First-principles data

[r2SCAN meta-GGA] BiB₂O₄(OH) (space group P3₁), temp. 300 K: 50% thermal conductivity accumulation frequency = 106 cm⁻¹, 90% thermal conductivity accumulation frequency = 506 cm⁻¹